r²SCAN+SOC gives ZnFrAs (space group #187) a unit cell volume (3 atoms) of 94.98 Å³. PET-OMat-S (machine-learned potential) predicts that MnLa3Sb5 (space group #193) has a volume of the unit cell (Z = 2) of 500.7 Å³. r²SCAN+rVV10 predicts that NpCs4Cl7 (space group #12) has a cell volume of 914.4 Å³, a number of formula units Z of 2 and a volume per atom of 38.10 Å³. PET-OMAD-S (machine-learned potential) gives Ba2Lu2S5 (space group Ima2) a cell volume V (Z = 4) of 1014 Å³. PET-OMat-S+D3(BJ) (machine-learned potential) predicts that Li6AsP (space group #187) has a unit cell volume of 112.8 Å³ and a number of formula units Z of 1. r2SCAN predicts that Au3CuLa2Si4 (space group #115) has a unit-cell volume (10 atoms) of 191.5 Å³ and a volume per atom of 19.15 Å³. OFR2 gives iridium disulfide (space group #62) a unit cell volume (Z = 8) of 400.8 Å³. r²SCAN-L gives L12 Mg3In (space group Pm-3m) a unit cell volume (Z = 1) of 87.48 Å³. GFN1-xTB (tight binding) predicts that Ge7C (space group #38) has a cell volume of 357.9 Å³, a number of atoms in the cell of 16 and a volume per atom of 22.37 Å³. r2SCAN gives CaAuZn2Si (space group I4mm) a volume of the conventional unit cell (10 atoms) of 186.6 Å³ and a volume per atom of 18.66 Å³. PBEsol predicts that Zr2BaSrO6 (space group #25) has a unit cell volume of 144.0 Å³ and a number of formula units Z of 1. r2SCAN gives ThAu2 (space group P6/mmm) a cell volume of 68.23 Å³, a number of atoms in the cell of 3 and a volume per atom of 22.74 Å³. PBE predicts that Ho4Ni13B4 (space group Cmmm) has a unit cell volume of 558.6 Å³ and a number of formula units Z of 2. MACE-MPA-0 (machine-learned potential) gives NiPtGeSi (space group #6) a volume of the unit cell (8 atoms) of 115.8 Å³. LDA gives Au2BaSe2 (space group #139) a unit cell volume (Z = 2) of 231.7 Å³ and a volume per atom of 23.17 Å³. BEEF-vdW gives NiLaMg2Ba (space group #123) a unit-cell volume (Z = 1) of 149.3 Å³. MACE-MPA-0 (machine-learned potential) predicts that PbSn5Se6 (space group C2/m) has a unit cell volume of 673.5 Å³ and a number of formula units Z of 2. r2SCAN predicts that beryllium iodide (space group #33) has a unit cell volume (Z = 4) of 403.6 Å³. PBEsol predicts that CsCl-type MgAg has a unit cell volume of 35.38 Å³ and a number of formula units Z of 1. r2SCAN predicts that Fe2Nd2O3Se2 (space group #139) has a unit-cell volume (18 atoms) of 302.9 Å³ and a volume per atom of 16.83 Å³. CHGNet 0.3.0+D3(BJ) (machine-learned potential) predicts that bismuth oxide (space group #227) has a cell volume V of 1405 Å³ and a number of formula units Z of 16. r2SCAN gives Mn2LiN3 (space group #36) a unit cell volume (24 atoms) of 260.4 Å³ and a volume per atom of 10.85 Å³. HISS+SOC predicts that Zn2SnTe3Se (space group Cm) has a unit cell volume (Z = 2) of 424.9 Å³. OFR2 predicts that GaRuCo (space group #194) has a volume of the unit cell of 75.48 Å³, a number of atoms in the cell of 6 and a volume per atom of 12.58 Å³.